Computed values

[PBEsol+DMFT] MnRhAsO (P4/nmm): largest persistent d-electron local moment in the paramagnet = 4.661 μ_B, max. d-shell μ_inst = 4.695 μ_B